{"formula": "Y6CAs2", "sg": "P21/c", "xc": "r2SCAN meta-GGA", "shear elastic modulus [GPa]": 40.8, "modulus of elasticity [GPa]": 101, "lateral contraction ratio ν": 0.24, "theoretical density [g/cm³]": 5.15, "K [GPa]": 63.1, "universal elastic anisotropy index": 0.44}
{"formula": "Ca4LiB3N6", "sg": "Im-3m", "xc": "r2SCAN meta-GGA", "shear elastic modulus [GPa]": 53, "modulus of elasticity [GPa]": 132}
{"formula": "Ca3MgTe4", "sg": "P4/mmm", "xc": "r2SCAN+rVV10", "shear elastic modulus [GPa]": 28.2, "modulus of elasticity [GPa]": 69.5, "lateral contraction ratio ν": 0.23, "theoretical density [g/cm³]": 4.44, "K [GPa]": 43.3, "universal elastic anisotropy index": 0.40}
{"formula": "TiMn3O8", "sg": "R-3m", "xc": "r2SCAN+U+rVV10", "shear elastic modulus [GPa]": 54.3, "modulus of elasticity [GPa]": 133, "lateral contraction ratio ν": 0.22, "theoretical density [g/cm³]": 4.42, "K [GPa]": 44.9, "universal elastic anisotropy index": 12}
{"formula": "La2Ni4ZnSi3", "sg": "P-4m2", "xc": "r2SCAN meta-GGA", "shear elastic modulus [GPa]": 45.2, "modulus of elasticity [GPa]": 121, "lateral contraction ratio ν": 0.34, "theoretical density [g/cm³]": 6.75, "K [GPa]": 125, "universal elastic anisotropy index": 1.4}
{"formula": "MgAg2Au2", "sg": "C2/m", "xc": "r2SCAN meta-GGA", "shear elastic modulus [GPa]": 32.1, "modulus of elasticity [GPa]": 87.8, "lateral contraction ratio ν": 0.37, "theoretical density [g/cm³]": 12.1, "K [GPa]": 110, "universal elastic anisotropy index": 1.1}
{"formula": "Ag2HgSnTe4", "sg": "P3m1", "xc": "r2SCAN+rVV10", "shear elastic modulus [GPa]": 7, "modulus of elasticity [GPa]": 19}
{"formula": "V2GaO5", "sg": "C2/c", "xc": "r2SCAN+U", "shear elastic modulus [GPa]": 72.6, "modulus of elasticity [GPa]": 188, "lateral contraction ratio ν": 0.30, "theoretical density [g/cm³]": 4.40, "K [GPa]": 150, "universal elastic anisotropy index": 0.41}
{"formula": "Rb2Sb4S7", "sg": "P21/c", "xc": "r2SCAN+rVV10", "shear elastic modulus [GPa]": 12.9, "modulus of elasticity [GPa]": 32.3, "lateral contraction ratio ν": 0.25, "theoretical density [g/cm³]": 4.00, "K [GPa]": 21.1, "universal elastic anisotropy index": 0.72}
{"formula": "Al2Ag4Ca3", "sg": "C2/m", "xc": "r2SCAN meta-GGA", "shear elastic modulus [GPa]": 21.2, "modulus of elasticity [GPa]": 56.1, "lateral contraction ratio ν": 0.32, "theoretical density [g/cm³]": 4.86, "K [GPa]": 50.4, "universal elastic anisotropy index": 0.52}
{"formula": "Y8C3NSe3", "sg": "R-3m", "xc": "r2SCAN meta-GGA", "shear elastic modulus [GPa]": 68.1, "modulus of elasticity [GPa]": 166, "lateral contraction ratio ν": 0.22, "theoretical density [g/cm³]": 5.34, "K [GPa]": 98.7, "universal elastic anisotropy index": 0.21}
{"formula": "VTa2F12", "sg": "P-1", "xc": "r2SCAN+U+rVV10", "shear elastic modulus [GPa]": 16.2, "modulus of elasticity [GPa]": 39.3, "lateral contraction ratio ν": 0.22, "theoretical density [g/cm³]": 5.30, "K [GPa]": 22.4, "universal elastic anisotropy index": 0.73}
{"formula": "Mo2N", "sg": "Pmm2", "experimental value": "Mo2N (cubic, Fm-3m): density = 9.46 g/cm³ (298 K); Mo2N (fcc, Fm-3m): Young's modulus = 401 GPa (film, nanoindentation); Mo2N (phase not stated): bulk modulus = 301 GPa", "xc": "r2SCAN meta-GGA", "shear elastic modulus [GPa]": 72.4, "modulus of elasticity [GPa]": 202, "lateral contraction ratio ν": 0.40, "theoretical density [g/cm³]": 9.52, "K [GPa]": 320, "universal elastic anisotropy index": 35}
{"formula": "Hf3MoB4", "sg": "Pm", "xc": "r2SCAN meta-GGA", "shear elastic modulus [GPa]": 176, "modulus of elasticity [GPa]": 420, "lateral contraction ratio ν": 0.19, "theoretical density [g/cm³]": 11.5, "K [GPa]": 224, "universal elastic anisotropy index": 0.17}
{"formula": "BaY2S3", "sg": "P-3m1", "xc": "r2SCAN meta-GGA", "shear elastic modulus [GPa]": 44.7, "modulus of elasticity [GPa]": 112, "lateral contraction ratio ν": 0.26, "theoretical density [g/cm³]": 4.70, "K [GPa]": 76.5, "universal elastic anisotropy index": 1.3}
{"formula": "GaCoSc2", "sg": "P4/mmm", "xc": "r2SCAN meta-GGA", "shear elastic modulus [GPa]": 62.3, "modulus of elasticity [GPa]": 153, "lateral contraction ratio ν": 0.23, "theoretical density [g/cm³]": 5.25, "K [GPa]": 92.6, "universal elastic anisotropy index": 0.35}